Computed values

- CuIn in P6/mmm, No. 191: r2SCAN volume of the conventional unit cell (Z = 3) 110.2 Å³
- Ca2LuSbO6 in C2/m, No. 12: r2SCAN unit cell volume (Z = 2) 260.8 Å³
- Pd5GeSb in P4/mmm: r2SCAN unit cell volume 113.6 Å³, number of atoms in the cell 7
- Cs2SrBr4 in I4/mmm, No. 139: r2SCAN+rVV10 volume of the conventional unit cell (Z = 2) 619.2 Å³, volume per atom 44.23 Å³
- CaCu3Co4O12 in Im-3, No. 204: r2SCAN+U unit cell volume 356.0 Å³, number of atoms in the cell 40, volume per atom 8.900 Å³
- Fe8Al in I4/mmm, No. 139: r2SCAN unit-cell volume 214.9 Å³, number of formula units Z 2
- Zn3P2O8 in P-1: PBEsol unit-cell volume 146.0 Å³, number of formula units Z 1
- rock-salt lead(II) selenide: PBEsol cell volume V (8 atoms) 226.3 Å³, volume per atom 28.29 Å³
- Bi5SbTe6 in P3m1, No. 156: PET-MAD-S 1.6+D3(BJ) (machine-learned potential) unit cell volume (12 atoms) 412.0 Å³
- spinel Y2CdS4: r2SCAN+rVV10 volume of the unit cell (Z = 8) 1407 Å³
- HgZnAsBr in R3m, No. 160: PBEsol unit cell volume (hexagonal axes, 12 atoms) 347.2 Å³, volume per atom 28.93 Å³
- Pd2Cd in C2/m, No. 12: BEEF-vdW unit cell volume (12 atoms) 207.7 Å³, volume per atom 17.31 Å³
- Cd3Hg2Se5 in I-4m2, No. 119: PET-OMat-S (machine-learned potential) unit cell volume 605.6 Å³, number of formula units Z 2
- Cd2HgS2Se in P1: HSE06+D3(BJ) cell volume 265.7 Å³, number of atoms in the cell 12, volume per atom 22.14 Å³
- YSc3AlN5 in Imm2: BEEF-vdW unit cell volume (Z = 2) 234.5 Å³
- ZnCu in P63/mmc, No. 194: PET-MAD-S 1.6 (machine-learned potential) conventional cell volume (4 atoms) 50.04 Å³
- PbMgBiH in P4/nmm, No. 129: r2SCAN unit cell volume 186.9 Å³, number of atoms in the cell 8, volume per atom 23.36 Å³
- LaZn2InAs in P4/nmm, No. 129: PBE volume of the conventional unit cell 224.1 Å³, number of atoms in the cell 10
- W3Zn2CdMg6 in Fmmm, No. 69: r2SCAN cell volume 825.4 Å³, number of atoms in the cell 48
- MgCdS2 in Cm, No. 8: HSE06 unit cell volume 770.1 Å³, number of formula units Z 8, volume per atom 24.06 Å³
- lead sulphide in I4/mmm, No. 139: r2SCAN+rVV10 conventional cell volume 105.1 Å³, number of atoms in the cell 4
- Lu2ZrN2S2 in P-6m2, No. 187: r2SCAN unit cell volume 125.6 Å³, number of atoms in the cell 7, volume per atom 17.94 Å³
- ruthenium metal in R-3m, No. 166: r2SCAN cell volume V (hexagonal axes, 9 atoms) 121.7 Å³
- Ga7Sb3As4 in R3m: r2SCAN cell volume (hexagonal axes, Z = 3) 1064 Å³
- V3Cr2 in R-3m, No. 166: PBEsol unit cell volume (hexagonal axes) 181.7 Å³, number of formula units Z 3
- WMoC in I-4m2, No. 119: PET-OMat-S (machine-learned potential) unit cell volume 151.8 Å³, number of formula units Z 4
- ordered Mo0.75W0.25O3 in P4, No. 75: r2SCAN unit-cell volume (16 atoms) 217.5 Å³
- InGaSeS2 in P-3m1, No. 164: r2SCAN+rVV10 unit-cell volume (10 atoms) 235.6 Å³
- ordered In0.2Ga0.2Al0.6Sb in Imm2, No. 44: PBEsol volume of the unit cell 601.3 Å³, number of atoms in the cell 20, volume per atom 30.06 Å³
- Cr2NbO6 in Pbcn, No. 60: r2SCAN+U volume of the conventional unit cell 371.9 Å³, number of atoms in the cell 36
- Hf2Zr2NbN5 in R-3m, No. 166: r2SCAN unit-cell volume (hexagonal axes) 348.6 Å³, number of formula units Z 3, volume per atom 11.62 Å³
- full-Heusler TaFe2Ga: r2SCAN volume of the conventional unit cell (16 atoms) 201.4 Å³